Formula & Functional & Remark & Result \\
\hline
SrS (100) (Fm$\bar{3}$m) grown on PbS (100) (Fm$\bar{3}$m) & r²SCAN+rVV10 with HSE06 band edges & - & valence offset (film less substrate) -1.70 eV \\
P42/mnm NiF2(110) on F-43m AlSb(110) & r²SCAN+rVV10 with HSE06 band edges & - & valence offset (film less substrate) -3.74 eV; conduction offset (film less substrate) 0.69 eV \\
I-42d ZnSiAs2(100) on F-43m CuBr(100), fit 2 & r²SCAN+rVV10 & this method missed its lab check & valence offset (film less substrate) -0.65 eV; conduction offset (film less substrate) -0.19 eV \\
P-4m2 InGaSb2(112) [zincblende (110)] on Fm-3m ZrO2(110) & r²SCAN+rVV10 with HSE06 band edges & - & valence offset (film less substrate) 3.44 eV; conduction offset (film less substrate) -1.44 eV \\
GaSb (110) (F$\bar{4}$3m) grown on ZrSiO$_{4}$ (100) (I4$_{1}$/amd) & r²SCAN+rVV10 with HSE06 band edges & - & valence offset (film less substrate) 4.62 eV; conduction offset (film less substrate) -1.25 eV \\
R-3m AgInO2(01-12) on Fd-3m Si(110) & r²SCAN+rVV10 with HSE06 band edges & - & valence offset (film less substrate) -1.25 eV; conduction offset (film less substrate) -0.75 eV \\
I-42d CuGaS2(103) on I-42d CuInS2(103) & r²SCAN+rVV10 with dielectric-dependent hybrid r²SCAN band edges & not checked against measurements & valence offset (film less substrate) -0.12 eV; conduction offset (film less substrate) 1.01 eV \\
La$_{3}$TaO$_{7}$ (001) (Cmcm) grown on AlP (110) (F$\bar{4}$3m) & r²SCAN+rVV10 with HSE06 band edges & - & valence offset (film less substrate) -2.56 eV; conduction offset (film less substrate) 0.11 eV \\
CdSnP$_{2}$ (101) (I$\bar{4}$2d) grown on SiC (110) (F$\bar{4}$3m) & r²SCAN+rVV10 with HSE06 band edges & - & valence offset (film less substrate) 1.35 eV; conduction offset (film less substrate) 0.33 eV \\
CaGeN$_{2}$ (110) (I$\bar{4}$2d) grown on LaNbO$_{4}$ (22$\bar{1}$) (C2/c) & r²SCAN+rVV10 with HSE06 band edges & - & valence offset (film less substrate) 1.69 eV; conduction offset (film less substrate) 0.44 eV \\
KDyS$_{2}$ (0001) (R$\bar{3}$m) grown on Al$_{2}$O$_{3}$ (0001) (R$\bar{3}$c) & r²SCAN+rVV10 with HSE06 band edges & 4f levels left out & valence offset (film less substrate) 2.63 eV; conduction offset (film less substrate) -2.40 eV \\
InGaO$_{3}$ (0001) (P6$_{3}$/mmc) grown on MnPS$_{3}$ (001) (C2/m) & r²SCAN+rVV10 with HSE06 band edges & - & valence offset (film less substrate) -0.626 eV; conduction offset (film less substrate) -0.317 eV \\
GaSb (110) (F$\bar{4}$3m) grown on SrNb$_{2}$O$_{6}$ (010) (P2$_{1}$/c) & r²SCAN+rVV10 with HSE06 band edges & - & valence offset (film less substrate) 3.71 eV; conduction offset (film less substrate) -0.187 eV \\
WS$_{2}$ (0001) (P6$_{3}$/mmc) grown on RbAu (110) (Pm$\bar{3}$m) & r²SCAN+rVV10 with HSE06 band edges & - & valence offset (film less substrate) -1.75 eV; conduction offset (film less substrate) -0.43 eV \\
AgAlS$_{2}$ (110) (I$\bar{4}$2d) grown on ZnGeP$_{2}$ (110) (I$\bar{4}$2d), fit 2 & hybrid DFT (HSE06) & this method missed its lab check & valence offset (film less substrate) -1.11 eV; conduction offset (film less substrate) 0.21 eV \\
CaSe (100) (Fm$\bar{3}$m) grown on Ba$_{2}$CaWO$_{6}$ (001) (I4/m) & r²SCAN+rVV10 with HSE06 band edges & - & valence offset (film less substrate) 2.28 eV; conduction offset (film less substrate) 0.883 eV \\
BiCuS$_{2}$ (001) (Pnma) grown on InSbS$_{3}$ (001) (Pnma) & r²SCAN+rVV10 with HSE06 band edges & - & valence offset (film less substrate) 0.67 eV \\
MgO (100) (Fm$\bar{3}$m) grown on Ba$_{2}$CaWO$_{6}$ (001) (I4/m) & r²SCAN+rVV10 with HSE06 band edges & - & valence offset (film less substrate) 0.376 eV; conduction offset (film less substrate) 2.82 eV \\
Pnma Sb2Se3(101) on Fm-3m MgO(100) & r²SCAN+rVV10 with HSE06 band edges & - & valence offset (film less substrate) 0.41 eV; conduction offset (film less substrate) -4.95 eV \\
FeGa$_{3}$ (001) (P4$_{2}$/mnm) grown on InP (100) (F$\bar{4}$3m) & r²SCAN+rVV10 with HSE06 band edges & - & valence offset (film less substrate) 0.0568 eV; conduction offset (film less substrate) -0.404 eV \\
AgAlSe$_{2}$ (101) (I$\bar{4}$2d) grown on CdSnP$_{2}$ (101) (I$\bar{4}$2d) & r²SCAN+rVV10 & this method missed its lab check & valence offset (film less substrate) -0.24 eV; conduction offset (film less substrate) 0.70 eV \\
Fm-3m MnS(100) on Pbca HfO2(010) & r²SCAN+rVV10 with HSE06 band edges & - & valence offset (film less substrate) 2.57 eV; conduction offset (film less substrate) -0.619 eV \\
Fm-3m NaBr(100) on P21/c Ag2SiS3(001) & r²SCAN+rVV10 with HSE06 band edges & - & valence offset (film less substrate) -1.19 eV; conduction offset (film less substrate) 1.64 eV \\
CaO (100) (Fm$\bar{3}$m) grown on MgTa$_{2}$O$_{6}$ (100) (P4$_{2}$/mnm) & r²SCAN+rVV10 with HSE06 band edges & - & valence offset (film less substrate) 3.61 eV; conduction offset (film less substrate) 4.48 eV \\
NaHoS$_{2}$ (0001) (R$\bar{3}$m) grown on CuGaSe$_{2}$ (101) (I$\bar{4}$2d) & r²SCAN+rVV10 with HSE06 band edges & 4f levels left out & valence offset (film less substrate) -0.0378 eV; conduction offset (film less substrate) 1.71 eV \\
BaO$_{2}$H$_{2}$ (001) (P2$_{1}$/c) grown on CaMg$_{2}$Sb$_{2}$ (0001) (P$\bar{3}$m1), fit 2 & r²SCAN+rVV10 with HSE06 band edges & - & valence offset (film less substrate) -4.23 eV; conduction offset (film less substrate) 1.08 eV \\
Mg$_{2}$V$_{2}$O$_{7}$ (001) (P$\bar{1}$) grown on Y$_{3}$Al$_{5}$O$_{12}$ (110) (Ia$\bar{3}$d) & r²SCAN+rVV10 with HSE06 band edges & - & valence offset (film less substrate) -1.36 eV; conduction offset (film less substrate) -3.39 eV \\
Cu$_{2}$GeSe$_{3}$ (010) (Cc) grown on InSb (110) (F$\bar{4}$3m) & r²SCAN+rVV10 with HSE06 band edges & - & valence offset (film less substrate) 0.06 eV; conduction offset (film less substrate) 0.45 eV \\
TlSbTe$_{2}$ (0001) (R$\bar{3}$m) grown on CdBr$_{2}$ (0001) (P6$_{3}$mc) [4H polytype] & r²SCAN+rVV10 with HSE06 band edges & - & valence offset (film less substrate) 3.96 eV \\
AlGa$_{3}$N$_{4}$ (010) (Cm) [wurtzite (11-20)] grown on MgGeP$_{2}$ (100) (I$\bar{4}$2d) & r²SCAN+rVV10 with HSE06 band edges & - & valence offset (film less substrate) -1.39 eV; conduction offset (film less substrate) 0.257 eV \\
Imma Ca3GeO(110) on P63/mmc WSe2(0001) & r²SCAN+rVV10 with HSE06 band edges & - & valence offset (film less substrate) 1.29 eV; conduction offset (film less substrate) 0.48 eV \\
In$_{4}$Sn$_{3}$O$_{12}$ (001) (P$\bar{1}$) grown on KLaTe$_{2}$ (0001) (R$\bar{3}$m) & r²SCAN+rVV10 with HSE06 band edges & - & valence offset (film less substrate) -2.93 eV; conduction offset (film less substrate) -2.11 eV \\